PET-OMat-S (machine-learned potential) run on hexagonal HfNi6Ge6 (P6/mmm) finished: unit cell volume = 176.2 Å³, number of atoms in the cell = 13
GGA-PBE run on rhombohedral Li2CaSi2O6 (R-3) finished: volume of the unit cell (hexagonal axes, 33 atoms) = 444.7 Å³
GGA-PBEsol run on Ru (Fm-3m) finished: unit cell volume (4 atoms) = 53.50 Å³
PET-MAD-S 1.6 (machine-learned potential) run on ScPd2Zn3 (P4mm) finished: cell volume V = 91.89 Å³, number of formula units Z = 1
r2SCAN+rVV10 run on orthorhombic Cd2Pb3S3Se2 (Imm2) finished: cell volume (20 atoms) = 643.8 Å³, volume per atom = 32.19 Å³
PBE+D3 run on BP (Fm-3m) finished: volume of the conventional unit cell = 78.69 Å³, number of atoms in the cell = 8, volume per atom = 9.837 Å³
SevenNet-0 (machine-learned potential) run on rhombohedral NiPtF6 (R-3) finished: volume of the unit cell (hexagonal axes, Z = 3) = 309.3 Å³
GGA-PBEsol run on MoPt4 (R-3m) finished: volume of the conventional unit cell (hexagonal axes, 15 atoms) = 225.3 Å³
r²SCAN run on hexagonal LaRu5 (P6/mmm) finished: volume of the unit cell (6 atoms) = 105.1 Å³, volume per atom = 17.52 Å³
PET-OMAD-S (machine-learned potential) run on tetragonal titanium(IV) oxide (P4_2/nmc) finished: unit cell volume = 57.82 Å³, number of atoms in the cell = 6
GGA-PBEsol run on cubic TmRu2Al (Fm-3m) finished: conventional cell volume = 247.4 Å³, number of atoms in the cell = 16, volume per atom = 15.46 Å³
HSE run on Sn7Ge3PbSi (P3m1) finished: unit cell volume = 372.8 Å³, number of atoms in the cell = 12, volume per atom = 31.07 Å³
GGA-PBEsol run on rhombohedral Zr3Ta3Ir2 (R32) finished: conventional cell volume (hexagonal axes, 24 atoms) = 428.4 Å³
GGA-PBEsol run on orthorhombic TaW3O8 (Pmmm) finished: cell volume V (12 atoms) = 133.7 Å³
r²SCAN run on orthorhombic Ag2SrSnS4 (I222) finished: volume of the conventional unit cell (Z = 2) = 384.6 Å³, volume per atom = 24.04 Å³
BLYP run on half-Heusler zirconium nickel stannide (F-43m) finished: unit cell volume (Z = 4) = 242.9 Å³
optPBE-vdW run on orthorhombic MoPd4Ag (Pmmm) finished: unit cell volume = 94.58 Å³, number of atoms in the cell = 6
r²SCAN run on sinhalite (MgAlBO4) finished: unit cell volume = 242.2 Å³, number of formula units Z = 4
r²SCAN run on orthorhombic SrAg2 (Imma) finished: volume of the unit cell (Z = 4) = 306.2 Å³, volume per atom = 25.52 Å³
PBE+U run on tetragonal GdPt2GeSi (P4/nmm) finished: volume of the conventional unit cell = 183.8 Å³, number of formula units Z = 2
r2SCAN+rVV10 run on hexagonal RbAu2 (P6/mmm) finished: unit-cell volume (3 atoms) = 88.08 Å³
SevenNet-l3i5 (machine-learned potential) run on rhombohedral Bi2AlRuO6 (R-3) finished: unit cell volume (hexagonal axes, 30 atoms) = 356.4 Å³
GGA-PBEsol run on CaLiYIn (F-43m) finished: unit-cell volume (16 atoms) = 417.7 Å³
HISS+SOC run on orthorhombic SrLaAgSeTe2 (Cmcm) finished: unit cell volume (24 atoms) = 741.8 Å³